## tetragonal In₄BiSb₃ (I4mm), at 1 gigapascals
DFT (r2SCAN) results
change in volume: -3.653 %

## ThCr2Si2-type BaPd₂As₂, at 3 gigapascals
DFT-PBEsol results
change in volume: -3.419 %

## tetragonal Pd₂Ni₄ZnCd₅ (I4/mmm), at 3 gigapascals
DFT (r2SCAN) results
change in volume: -2.110 %